Mg₂AlCr₃S₈ (space group R-3m, rhombohedral) by r²SCAN → u_rms of Mg along c at 298 K 0.090 Å, root mean square atomic displacement (Mg, ⊥ c, 298 K) 0.092 Å, u_rms of Al along c at 298 K 0.080 Å, root mean square atomic displacement (Al, ⊥ c, 298 K) 0.090 Å, u_rms of Cr along c at 298 K 0.076 Å, root mean square atomic displacement (Cr, ⊥ c, 298 K) 0.077 Å
NaTa₃O₈ (space group Ibam, orthorhombic), Oᵢ by HSE → (3+/2+) thermodynamic transition level above the valence band edge 0.25 eV, (3+/2+) thermodynamic transition level below the conduction band edge 3.98 eV, (2+/0) thermodynamic transition level above the valence band edge 1.03 eV, (2+/0) thermodynamic transition level below the conduction band edge 3.20 eV, (0/2-) thermodynamic transition level above the valence band edge 3.01 eV, (0/2-) thermodynamic transition level below the conduction band edge 1.22 eV
GaSiO₃ (space group P1, triclinic) by r²SCAN → B0 33 GPa
CaRhSi (space group P4/nmm) by BEEF-vdW → N(E) within ~0.4 eV of EF 0.542 states/eV per atom
KOsH2Cl8 (space group P-1) by r2SCAN+rVV10 → abs(CQ) for H 0.142 MHz, highest NQR transition frequency for H 0.107 MHz
KLiFeBr4 (space group I-4) by r2SCAN+U+rVV10 → avg. Bader vol. (K) 22.4 Å3, avg. Bader vol. (Li) 3.8 Å3, avg. Bader vol. (Fe) 15.2 Å3, avg. Bader vol. (Br) 42.9 Å3
Ba6CeO8 (space group Fm-3m) by HSE → computed band gap 4.15 eV
CaMo₂O₄ (space group Fd-3m, cubic) by r2SCAN+U+rVV10 → max. atomic moment 1.76 μB, spontaneous magnetization 0.00 T, lowest energy among non-FM spin configurations, referenced to FM -88 meV per magnetic atom
Cs₂Hg₃I₈ (space group Cm, monoclinic) by r2SCAN+rVV10 → elastic modulus c44 3.5 GPa, elastic modulus c55 4.4 GPa, elastic modulus c66 6.1 GPa, elastic modulus c15 0.8 GPa, elastic modulus c25 -2.6 GPa, elastic modulus c35 0.3 GPa
Rb₂CN₂ (rubidium carbodiimide) (space group C2/m, monoclinic) by HSE → computed band gap 4.17 eV
Ti₂Mn (space group Cmcm, orthorhombic) by r²SCAN → orbital-resolved DOS at EF for Ti 3d (eV⁻¹ per Ti atom) 0.66, orbital-resolved DOS at EF for Mn 3d (eV⁻¹ per Mn atom) 0.65
Li₂Ba₂SbAs (space group P-6m2, hexagonal), Mg_Li, Wyckoff position 1d (1/3, 2/3, 0.5), most favorable growth conditions for the defect by r2SCAN+rVV10 with HSE06 band edges (remark: further charges may be stable) → E_form (EF at midgap) 0.17 eV
CdIn₄As₄S (space group R3m, rhombohedral) by r2SCAN+rVV10 → avg. on-site spring constant k of Cd 79 N/m, avg. on-site spring constant k of In 138 N/m, avg. on-site spring constant k of As 154 N/m, avg. on-site spring constant k of S 108 N/m
TiS₂–single-layer GeSe interface by r2SCAN+rVV10 with HSE06 band edges (remark: this method failed a lab check: a barrier's change between two contacts, against spectra) → electron Schottky barrier 1.81 eV, hole Schottky barrier 0.06 eV
C₁₉H₁₅NO₃S (space group P-1, triclinic) by r2SCAN+rVV10 → ΔEf -0.16 eV atom⁻¹
Ca₂Mg₂GeSi (space group P-6m2, hexagonal) by r²SCAN → Mg–Ge nearest-neighbor distance 2.65 Å, Mg–Si nearest-neighbor distance 2.65 Å, Ca–Si nearest-neighbor distance 3.26 Å